formula	symmetry	functional	result
SnGeC₃Si₇	Cm, monoclinic	PET-OMat-S (machine-learned potential)	unit cell volume (Z = 2) 372.3 Å³
NbW3Se3STe4	Pm	PBE+D3(BJ)	conventional cell volume 263.9 Å³; number of atoms in the cell 12
Ba5Cu	Cm	DFT-r2SCAN	volume of the unit cell 677.2 Å³; number of atoms in the cell 12
Pb₅Hg₃S₄Se₄	R3m, rhombohedral	DFT-PBE	unit cell volume (hexagonal axes, Z = 3) 1644 Å³
La6Pd2Al	Immm	DFT-r2SCAN	unit cell volume (Z = 4) 1104 Å³
AlNOF₄	P2₁, monoclinic	HSE06+D3	unit cell volume 158.6 Å³; number of atoms in the cell 14
HfZrMoNi	P4mm, tetragonal	DFT-r2SCAN	cell volume V 68.99 Å³; number of formula units Z 1
Fe₂Si₃	P-4c2, tetragonal	DFT-r2SCAN	unit-cell volume 234.4 Å³; number of atoms in the cell 20